formula & space group & theory & remark & result \\
\hline
hübnerite (MnWO₄) & - & r²SCAN+U+rVV10 & - & magnetic moment per formula unit 0.00 μB \\
CdSc₂S₄ thiospinel & - & r2SCAN & - & magnetic moment 0.00 μB per formula unit \\
VFe2Si & Fm-3m & LDA & other calculations of this phase find no net moment & magnetic moment 0.76 μB/formula unit \\
V2ReTc & Fm-3m & r2SCAN & - & magnetic moment per formula unit 0.00 μB \\
Na2Ga2O(BO3)2 & P312 & r2SCAN & - & total spin moment 0.00 μB per formula unit \\
LuZr₂TaPbC₃ & No. 186 & r2SCAN & - & total spin moment 0.00 μB per formula unit \\
zircon-type NpSiO₄ & - & PBE & - & total magnetic moment per formula unit 3.0 μB \\
Ag2HgI4 & I-42m & r²SCAN+rVV10 & - & net magnetic moment 0.00 μB/formula unit \\